Computed values

Ta₂VW₆As [P4/nmm] was studied in r2SCAN, where its density equals 16.42 g/cm³, its cohesive energy equals 7.28 eV/atom and its states at Fermi level equals 0.31 per eV per atom. Experiment gives SiC (cubic, F-43m) a smallest direct gap of 6.0 eV (300 K). 2H-carborundum [P6₃mc] (starting prototype: wurtzite) was studied in HSEsol, where its calculated smallest direct gap equals 5.007 eV. Within optB88-vdW, a 2D form of SbBr₃ (antimony(III) bromide) [C2/m] (N = 4 layers) is found to have a cleavage energy of 0.30 J/m2. Within r²SCAN+U fit to orders, mean field, Ca₃Fe₂O₅Cl₂ [I4/mmm] (transition: Néel) is found to have a mean-field Néel temperature by the fit to orders of 1189 K. Within PBE, ZrTi₂N₃ [I4/mmm] (remark: doubtful: it includes the strain energy of another functional's geometry) is found to have a formation energy of -1.73 eV/atom. Pt5InAs [P4/mmm] was studied in r2SCAN, where its density equals 16.84 g/cm³, its energy above competing phases equals -9 meV/atom, its cohesive energy equals 5.21 eV/atom and its states at Fermi level equals 0.14 per eV per atom. Within r²SCAN+rVV10, Rb2MgCrCl6 [Cmmm] is found to have a density of 3.10 g/cm³, a cohesive energy of 3.57 eV/atom and a states at Fermi level of 0.089 per eV per atom. Within r2SCAN, Ba₃Al₂Sn₂ [Immm] is found to have a plasma energy in r2SCAN of 1.97 eV, a resistivity at 300 K of a square wire 8 nm wide in r2SCAN of 70.6 μΩ cm, a phonon-limited resistivity at 77 K by Ziman's formula in r2SCAN of 18.30 μΩ cm, a rise of the phonon-limited resistivity with temperature at 300 K in r2SCAN of 0.35 % per K, a Drude lifetime of the electrons at 300 K in r2SCAN of 13.1 fs and a ratio of the highest to the lowest resistivity by direction of 14.96.